Calculated properties

At the DFT-r2SCAN level, monoclinic Y2SrF8 (space group C2/m) (-1.5% uniaxial strain along [001], other dimensions held) shows a lowest optical-branch frequency at the BZ center (negative for an imaginary mode) of 38.51 cm⁻¹, a mean electronic dielectric constant ε∞ of 2.424 and a n_avg (long-wavelength limit, mean over directions) of 1.557. According to DFT-r2SCAN, tetragonal AuPd4Sr2Ge3 (space group P-4m2) has a product of resistivity and electron mean free path along the least favourable axis of 30.5 ×10⁻¹⁶ Ω m². According to DFT-HSE06, W2SeTe3 (space group P-3m1) has a computed max. energy gap near EF of 0.877 eV and a computed energy separation between the highest filled and lowest empty states of 0.877 eV. According to DFT-r2SCAN, tetragonal Ru2ScGe2 (space group I4/mmm) has an atomic volume of 16.8 Å³/atom. According to DFT-r2SCAN, tetragonal In2Pd9La (space group P4/mmm) has a 5d-projected electron count per La site in the occupied bands of 2.2, a mean energy of the filled lanthanum 5d states measured from the Fermi level of -2.76 eV, a 4f-projected electron count per La site in the occupied bands of 0.3, a mean energy of the filled lanthanum 4f states measured from the Fermi level of -2.26 eV, a 4d-projected electron count per Pd site in the occupied bands of 9.3 and a mean energy of the filled palladium 4d states measured from the Fermi level of -2.42 eV. According to r2SCAN+rVV10, orthorhombic Ca5Ge2Te2 (space group Cmce) has a stiffness coefficient c44 of 34.0 GPa, a stiffness coefficient c55 of 33.2 GPa and a stiffness coefficient c66 of 25.5 GPa. According to r2SCAN+rVV10, triclinic P2Cl13 (space group P-1) has an atomic volume of 27.7 Å³/atom. At the r2SCAN with HSE06 band edges level, the H interstitial (H_i) in chalcopyrite MgGeP2 (in the growth that favours it most) shows a formation energy with the Fermi level at midgap of 1.50 eV. At the DFT-r2SCAN level, PbZn2O3 (space group Immm) shows an effective mass of electrons of 0.87 m0. According to DFT-r2SCAN, orthorhombic ScSrSi4 (space group Pbam) has a volume-normalized absorption cross section of a small nanosphere in water (400–700 nm) of 20 μm²/μm³ and a volume-normalized absorption cross section of a small nanosphere in water (700–1350 nm) of 5.4 μm²/μm³. According to LDA (VWN), TiSn3S3Se5 (space group P3m1) has a computed Eg of 0.19 eV. At the DFT-r2SCAN level, triclinic Y11Lu5O24 (space group P1) (remark: signs depend on the cell's orientation) shows a Pockels tensor component r31 (electronic part) of -0.02 pm/V, a Pockels tensor component r21 (electronic part) of -0.02 pm/V, a Pockels tensor component r32 (electronic part) of 0.00 pm/V, a Pockels tensor component r62 (electronic part) of -0.02 pm/V, a Pockels tensor component r53 (electronic part) of -0.02 pm/V and a Pockels tensor component r22 (electronic part) of 0.00 pm/V. At the DFT-r2SCAN level, tetragonal Ga2Nb5Sb (space group I4/mcm) shows an unscreened plasma energy of the conduction electrons of 2.52 eV, a minimum principal-axis bare plasma energy ħω_p,min of 2.40 eV, an energy of the lowest plasmon mode of 19.13 eV, a percentage of solar radiation absorbed by an opaque slab of 45 %, a T_lum (film thickness 10 nm) of 23 % and a width of the energy range where the principal components of Re ε differ in sign of 0.00 eV. According to r2SCAN+rVV10 shifted to the HSE06 gap, C20H36Sn2 (space group P-1) has a static refractive index n(0) of 1.76, an optical dielectric constant of 3.09, a 589 nm refractive index of 1.81, a long-wavelength refractive-index anisotropy of 0.176, a birefringence at 589 nm of 0.223 and an Abbe value of 20. According to r2SCAN with HSE06 band edges, the H interstitial (H_i) in rhombohedral CaSrNF (space group R3m) (in the growth that favours it most) (remark: further charges may be stable) has a formation energy at the VBM for charge state +1 of -1.18 eV and a formation energy at the VBM for charge state -1 of 2.55 eV. At the DFT-PBEsol level, cubic InFeGd3 (space group Pm-3m) shows an atomic volume of 25.7 Å³/atom. According to DFT-r2SCAN, tetragonal PdMgLaSi2 (space group I-4m2) has a bulk modulus K of 98 GPa. According to DFT-HSE06, the C–Mg complex (CO–MgHf) in monoclinic HfO2 (space group P21/c) (remark: the host may rearrange around C_O–Mg_Hf(+4); C_O–Mg_Hf(+4) may not be converged; shallow levels aren't counted) has a max. stable charge state of 4 e. According to HSE06 + SOC, electron carriers in monoclinic PdSe2 (space group C2/c) has a thermopower S with 1e+18 carriers/cm³ at 600 K of -568 μV K⁻¹, a thermopower S with 1e+19 carriers/cm³ at 600 K of -405 μV K⁻¹, a thermopower S with 1e+20 carriers/cm³ at 600 K of -214 μV K⁻¹ and a thermopower S with 1e+21 carriers/cm³ at 600 K of -70 μV K⁻¹. According to r2SCAN shifted to the HSE06 gap, orthorhombic GaSc3S6 (space group Cmc21) has a computed absorption onset energy minus bandgap of 0.27 eV, a direct absorption onset at α = 10 μm⁻¹ of 3.26 eV, a direct absorption coefficient at 589 nm of 0.00 per μm and a η_max of an ideal 0.5 μm thick solar cell (direct transitions only) of 7.0 %. According to DFT-r2SCAN, orthorhombic IrNiMnScY (space group Pbcm) has a ρ of 7.94 g cm⁻³ and a total density of states (TDOS) at EF of 0.565 per eV per atom. At the r2SCAN and r2SCAN+rVV10 level, tetragonal AgDyTe2 (space group P-421m) (remark: signs depend on the cell's orientation) shows a Pockels tensor component r41 of 1.17 pm/V and a Pockels tensor component r63 of 0.31 pm/V. According to r2SCAN with HSE06 band edges, an O substitutional on N (ON) in orthorhombic BeGeN2 (space group Pna21) (site 4a at 0.07 0.12 0.37, in equilibrium with the phases into which the crystal would decompose) has a formation energy at the VBM for charge state +1 of -0.52 eV, a formation energy at the VBM for charge state 0 of 3.39 eV and a formation energy at the VBM for charge state -1 of 6.71 eV. According to DFT (LDA), cubic Co5Nb (space group F-43m) has a mean density of states in a window of roughly ±0.4 eV centred on EF of 1.469 states/eV per atom, a spin polarization P close to the Fermi level of -55.72 % and a highest spin moment of any atom of 1.483 μB.